First-principles data

formula, symmetry, theory, result
RbNa₂SbO₄, I4̄2m, SevenNet-0+D3(BJ) (machine-learned potential), cell volume (16 atoms) 275.2 Å³
Li₃Co₂Si₂, R3̄m, r2SCAN, cell volume (hexagonal axes) 246.8 Å³; number of formula units Z 3
Sn₂Pt₃S₅Se₅, P3m1, rev-vdW-DF2, cell volume 322.7 Å³; number of formula units Z 1; volume per atom 21.51 Å³
PdAg2, I4/mmm, r²SCAN+rVV10, cell volume 96.54 Å³; number of formula units Z 2
Ba₂LaTeO₆, I4/m, r2SCAN, cell volume (20 atoms) 334.2 Å³; volume per atom 16.71 Å³
diboron trioxide, Pbca, r2SCAN, cell volume (20 atoms) 147.8 Å³
ZrSnTe₄, Imm2, rev-vdW-DF2, cell volume 360.5 Å³; number of formula units Z 2
NiGe(OH)₆, P2₁, r²SCANh, cell volume 199.6 Å³; number of atoms in the cell 28
RbAuSnSe3, C2/m, r²SCAN+rVV10, cell volume 768.7 Å³; number of formula units Z 4
Pb₆Se₃STe₂, C2, HSE06, cell volume 735.6 Å³; number of formula units Z 2; volume per atom 30.65 Å³
NiCu₃Ag₃Zn, Amm2, PBEsol, cell volume 215.9 Å³; number of atoms in the cell 16
IrZnAs, C2/m, r2SCAN, cell volume (Z = 4) 196.7 Å³; volume per atom 16.39 Å³
ordered Hf₀.₅Zr₀.₅N, C2/m, PBE, cell volume (16 atoms) 191.3 Å³
Nb₂W₂CN₃, Pm, SevenNet-l3i5 (machine-learned potential), cell volume (Z = 1) 86.66 Å³
La₂NS, C2/m, r2SCAN, cell volume (16 atoms) 356.6 Å³
Ga₂PSb, C2/m, LDA, cell volume 155.3 Å³; number of formula units Z 2; volume per atom 19.41 Å³